1. Cu1 Ge2 Zr1 (P4/nmm), P in dilute solid solution: DFT (r2SCAN) (remark: it replaces Ge; with a chemical potential of -0.12 eV for the replaced atom) heat of solution ΔH_sol from the pure element -1.18 eV
2. Ge4SnSSe4 (R3m): MACE-MPA-0 (machine-learned potential) mean atomic volume 23.9 Å^3/atom
3. Ir1 Ti1 Zn2 (P21/m): DFT (r2SCAN) 3d orbital population per Ti atom (occupied states) 3.1, normalized first moment of the occupied Ti 3d projected density of states about E_F -2.42 eV, 5d orbital population per Ir atom (occupied states) 8.2, normalized first moment of the occupied Ir 5d projected density of states about E_F -3.33 eV, 3d orbital population per Zn atom (occupied states) 10, normalized first moment of the occupied Zn 3d projected density of states about E_F -7.68 eV
4. Cr2Zn2Al7 (C2/m): DFT (r2SCAN) mean atomic volume 15.0 Å^3/atom
5. Sn3SeS3 (Cmcm): r2SCAN+rVV10 real part of the relative permittivity at 633 nm 12, Im(ε) at 633 nm 8.1
6. In2 Mg1 S4 (Imma), bands: hse06, direction: fastest, kelvin: 300, field: 100, length: 50: ensemble Monte Carlo (on r2SCAN's valleys corrected by HSE06) mean electron velocity over the first 50 nm of travel (E = 100 kV/cm) 2.44 10⁷ cm/s, MC-simulated electron mobility μ_n along the applied field 510 cm2/V·s
7. Hf2CoZn (P4/mmm): DFT (r2SCAN) wavelength of the dip in reflectivity 400 nm, R at the reflectance dip 45 %
8. C10H14F6N2O4V2 (P-1): r2SCAN+rVV10 formation enthalpy -1.01 eV/atom